Simulation summary

Ga2PSb (C2, no. 5) by PET-OMAD-S (machine-learned potential) → unit cell volume 192.1 Å³, number of formula units Z 2
Heusler FeCo2Ge (Fm-3m, no. 225) by DFT-LDA → unit cell volume 173.6 Å³, number of formula units Z 4
LaYAuGe (Amm2, no. 38) by optB86b-vdW → unit cell volume (8 atoms) 203.6 Å³
MgZnZr2O6 (Cm, no. 8) by DFT (PBEsol) → cell volume V (20 atoms) 218.4 Å³
thallium oxychloride (TlOCl) (Pmmn, no. 59) by SCAN+rVV10 → cell volume (Z = 2) 125.2 Å³, volume per atom 20.87 Å³
Fe12Ir2AlSn (P2/m, no. 10) by DFT (r2SCAN) → conventional cell volume 206.4 Å³, number of formula units Z 1
PdGe (P63/mmc) by DFT (PBEsol) → volume of the unit cell (4 atoms) 66.23 Å³, volume per atom 16.56 Å³
copper(I) perrhenate (CuReO4) (I-4, no. 82) by DFT (r2SCAN) → volume of the unit cell (Z = 2) 273.4 Å³
Zr3Be2B4 (P-62m) by DFT (r2SCAN) → unit cell volume (Z = 1) 101.1 Å³, volume per atom 11.23 Å³
As3N5 (C2/c, no. 15) by vdW-DF2 → unit cell volume (Z = 4) 528.7 Å³, volume per atom 16.52 Å³
CuAl2 (P21/m) by rVV10 → cell volume V 88.36 Å³, number of formula units Z 2
IrN2 (P21/c) by DFT (r2SCAN) → conventional cell volume 109.9 Å³, number of formula units Z 4